DFT results

With r2SCAN+rVV10, we obtain for CuY4Te3 (Pm-3m) a volume of the unit cell (Z = 1) of 222.8 Å³ and a volume per atom of 27.85 Å³.
Calculations on In3PAs2 (I-4m2) with PBE+D3(BJ) yield a unit cell volume of 329.0 Å³, a number of formula units Z of 2 and a volume per atom of 27.41 Å³.
With r2SCAN+D3(BJ), we obtain for SnInO3 (P-31m) a unit cell volume of 170.6 Å³ and a number of atoms in the cell of 10.
Calculations on ZnGeN2 (R-3m) with DFT-HSE06 yield a conventional cell volume (hexagonal axes, Z = 3) of 113.5 Å³ and a volume per atom of 9.460 Å³.